Simulation summary

Compound, Space group, Method, Real relative permittivity (n² − k²) at 633 nm, Im(ε) at 633 nm
tetragonal Y2TaIr4Ge3, #115, r²SCAN, 7.2, 14
TiS, Pnma, r²SCAN, 0.69, 16
tetragonal Mg2NiAg, #123, r²SCAN, -6.5, 12
orthorhombic Ca4PdZn3, #25, r²SCAN, -9.5, 9.0